First-principles data

Compound  Space group  Method  Density [g/cm³]  Cohesive energy [eV/atom]
RbBaBi  Pnma  r²SCAN+rVV10  5.37  2.71